Q: What does r2SCAN+rVV10 give for Ni2GeS4 (space group Fd-3m)?
A: The cell volume per atom is 16.9 Å^3/atom.

Task: estimate the r2SCAN meta-GGA result for BeTe (space group P63mc).
Answer: cell volume per atom 22.6 Å^3/atom

Task: estimate the r2SCAN+rVV10 result for C13H10N2O (space group P2_1).
Answer: average QTAIM atomic volume of C 9.9 Å3, average QTAIM atomic volume of H 5.7 Å3, average QTAIM atomic volume of O 15.6 Å3 and average QTAIM atomic volume of N 14.2 Å3

Q: What does r2SCAN meta-GGA give for CaAgMgF6 (space group P4_2nm)?
A: The energy above hull (E_hull) is 86 meV per atom, the cohesive energy of the solid is 4.38 eV atom⁻¹ and the calculated density is 3.87 g/cm3.

Task: estimate the r2SCAN meta-GGA result for Sr2MnN3 (space group P-1).
Answer: one-dimensional rms displacement of Sr atoms at 0 K 0.041 Å, one-dimensional rms displacement of Mn atoms at 0 K 0.037 Å and one-dimensional rms displacement of N atoms at 0 K 0.060 Å

Task: estimate the PET-OMat-S (machine-learned potential) result for ScTiInAl (space group I4/mmm).
Answer: lowest zone-center optical phonon frequency (negative if imaginary) 108.2 cm-1

Q: What does optB88-vdW give for ordered In0.25Al0.75P0.5Sb0.5 (space group R3m)?
A: The directional harmonic mean hole mass ⟨1/mh*⟩⁻¹ is 0.203 m0, the Voigt–Reuss–Hill shear modulus is 31.89 GPa, the modulus of elasticity (Hill average) is 80.70 GPa, the second-order elastic constant C11 is 105.0 GPa and the second-order elastic constant C12 is 35.32 GPa.

Task: estimate the BEEF-vdW result for Pb3CdTe4 (space group Pmmm) (biaxially strained by +2% in the (001) plane).
Answer: lowest zone-center optical phonon frequency (negative if imaginary) -55.87 cm-1